Computed values

| Compound | Case | Theory | two-signed thermopower at 900 K [μV K⁻¹] |
|---|---|---|---|
| stannite-type Cu2HgGeTe4 | temperature: 900, bands: hse06, doping: 19 | Boltzmann transport in two models of scattering (r2SCAN's bands fitted to HSE06's, with spin-orbit coupling) | -75 |